We ran DFT (r2SCAN) on AlLa2NaS5 [Cmc21, no. 36] and found that its hole effective mass along the b axis is 0.35 m0, its hole mass parallel to the c-axis is 1.7 m0 and its hole effective mass along the a axis is 2.1 m0. When Al5Ga2As7 [R3m, no. 160] is calculated with PET-OMat-S+D3(BJ) (machine-learned potential) (remark: without LO-TO splitting), the maximum zone-center phonon frequency (no LO-TO splitting) is 387 cm^-1.